{"compound": "orthorhombic La4SbP2", "space_group": "Cmcm, no. 63", "method": "r²SCAN+rVV10", "volume of the unit cell (28 atoms) [Å³]": 870.2, "volume per atom [Å³]": 31.08}
{"compound": "orthorhombic Ca3Hg", "space_group": "Pnma, no. 62", "method": "GGA-PBE", "volume of the unit cell (Z = 4) [Å³]": 569.0}
{"compound": "hexagonal Gd2Ni", "space_group": "P6_3/mmc, no. 194", "method": "r²SCAN", "conventional cell volume [Å³]": 158.6, "number of atoms in the cell": 6}
{"compound": "tetragonal TiGeO4", "space_group": "P-42_1m, no. 113", "method": "GGA-PBE", "unit cell volume (12 atoms) [Å³]": 122.8}
{"compound": "trigonal MgLaNi2Sn2", "space_group": "P-3m1, no. 164", "method": "r²SCAN", "volume of the conventional unit cell (Z = 1) [Å³]": 123.4}
{"compound": "tetragonal Ti5AlPb2", "space_group": "I4/mcm, no. 140", "method": "r²SCAN", "conventional cell volume [Å³]": 597.4, "number of formula units Z": 4}
{"compound": "rhombohedral Ge4Te3Se", "space_group": "R3m, no. 160", "method": "r²SCAN+rVV10", "unit-cell volume (hexagonal axes) [Å³]": 633.6, "number of atoms in the cell": 24, "volume per atom [Å³]": 26.40}
{"compound": "hexagonal Sr2Ag2CTe", "space_group": "P-6m2, no. 187", "method": "GGA-PBE", "volume of the unit cell [Å³]": 152.8, "number of formula units Z": 1, "volume per atom [Å³]": 25.47}
{"compound": "B2 IrAl", "method": "r²SCAN", "unit cell volume (2 atoms) [Å³]": 26.80}
{"compound": "rhombohedral thallium bismuth selenide (TlBiSe2)", "space_group": "R-3m, no. 166", "method": "GGA-PBE", "unit cell volume (hexagonal axes) [Å³]": 369.5, "number of atoms in the cell": 12}
{"compound": "cubic MoRu", "space_group": "Pm-3m, no. 221", "method": "RPBE", "cell volume V [Å³]": 30.50, "number of atoms in the cell": 2, "volume per atom [Å³]": 15.25}
{"compound": "trigonal Mn9Si2Ge", "space_group": "P-3m1, no. 164", "method": "r²SCAN", "unit-cell volume (12 atoms) [Å³]": 154.8}
{"compound": "tetragonal LaAu2Ge2", "space_group": "I4/mmm, no. 139", "method": "rev-vdW-DF2", "cell volume (Z = 2) [Å³]": 209.9}
{"compound": "rhombohedral ZnSnAsSb", "space_group": "R3m, no. 160", "method": "BEEF-vdW", "unit cell volume (hexagonal axes, 12 atoms) [Å³]": 360.9}
{"compound": "alpha-molybdenum diboride", "space_group": "P6/mmm, no. 191", "method": "GGA-PBEsol", "volume of the unit cell (3 atoms) [Å³]": 25.87, "volume per atom [Å³]": 8.624}
{"compound": "tetragonal Sr4TaP", "space_group": "P4/nmm, no. 129", "method": "r²SCAN", "unit cell volume [Å³]": 491.9, "number of formula units Z": 2, "volume per atom [Å³]": 40.99}
{"compound": "hexagonal niobium phosphide (NbP)", "space_group": "P-6m2, no. 187", "method": "SCAN", "conventional cell volume (Z = 1) [Å³]": 31.71}
{"compound": "wurtzite ZnTe", "space_group": "P63mc", "method": "GGA-PBEsol", "unit cell volume [Å³]": 111.3, "number of atoms in the cell": 4}
{"compound": "VSb2Se7", "space_group": "C2/m", "method": "r²SCAN+rVV10", "unit cell volume [Å³]": 480.4, "number of atoms in the cell": 20, "volume per atom [Å³]": 24.02}
{"compound": "Ca3Cu7Zn2", "space_group": "R-3m", "method": "GGA-PBEsol", "volume of the unit cell (hexagonal axes, 36 atoms) [Å³]": 572.4}
{"compound": "tetragonal K2BeO2", "space_group": "I4/mmm, no. 139", "method": "SCAN", "unit cell volume [Å³]": 179.5, "number of atoms in the cell": 10, "volume per atom [Å³]": 17.95}
{"compound": "CaNiSn", "space_group": "P4/nmm", "method": "PET-OMat-S (machine-learned potential)", "conventional cell volume (Z = 2) [Å³]": 136.5, "volume per atom [Å³]": 22.74}
{"compound": "rhodium (Rh)", "method": "PW91", "volume of the unit cell [Å³]": 56.67, "number of atoms in the cell": 4}
{"compound": "Pb4O2SBr2", "space_group": "C2/m", "method": "r²SCAN", "unit cell volume [Å³]": 469.2, "number of atoms in the cell": 18}